PET-OMat-S (machine-learned potential) run on SiCP2 [P1] finished: volume of the conventional unit cell (16 atoms) = 256.1 Å³
HSE06 run on In2Al3GaN6 [Pm] finished: volume of the conventional unit cell (12 atoms) = 144.6 Å³
LDA run on Zr2TiS2Se4 [P3m1] finished: volume of the conventional unit cell = 192.6 Å³, number of atoms in the cell = 9
r²SCAN run on Rb4Fe10O17 [P1] finished: volume of the conventional unit cell (Z = 1) = 436.8 Å³
r²SCAN run on InGa2B2As5 [R3m] finished: volume of the conventional unit cell (hexagonal axes, Z = 3) = 604.1 Å³, volume per atom = 20.14 Å³
rev-vdW-DF2 run on boron monoselenide [R-3m] finished: volume of the conventional unit cell (hexagonal axes) = 195.4 Å³, number of formula units Z = 6, volume per atom = 16.28 Å³
r²SCAN run on PbZn3STe3 [R3m] finished: volume of the conventional unit cell (hexagonal axes, 24 atoms) = 712.1 Å³, volume per atom = 29.67 Å³
HSE06 run on RhPb2 [Fm-3m] finished: volume of the conventional unit cell (Z = 4) = 284.8 Å³
GFN1-xTB (tight binding) run on InAl5As6 [P3m1] finished: volume of the conventional unit cell (12 atoms) = 268.4 Å³
rVV10 run on tetragonal barium tungsten oxide finished: volume of the conventional unit cell = 408.5 Å³, number of atoms in the cell = 24
HSE06 run on SrCaY2Au4Zn4 [C2/m] finished: volume of the conventional unit cell (24 atoms) = 545.6 Å³, volume per atom = 22.73 Å³
r²SCAN run on Sn5Ge3 [P-43m] finished: volume of the conventional unit cell (8 atoms) = 243.3 Å³, volume per atom = 30.42 Å³